When the (100) facet of BaSr<sub>2</sub>Ga<sub>2</sub>Si<sub>2</sub> in Immm (10.4 Å film) is calculated with HSE12s, the calculated E<sub>gap</sub> is 0.0 eV.
We ran HSE06+BSE on K<sub>3</sub>LuNb<sub>2</sub>O<sub>8</sub> in P-3m1 (remark: doubtful) and found that its exciton binding energy (lowest direct state) is 1.959 eV, its lowest optically allowed excitonic transition energy is 4.127 eV and its refractive index at λ = 589 nm from the Bethe–Salpeter equation is 1.853.